Computed values

Hg₂CdO₂ (R3̄m, rhombohedral)
functional: DFT (r2SCAN)
energy of formation: -0.64 eV/atom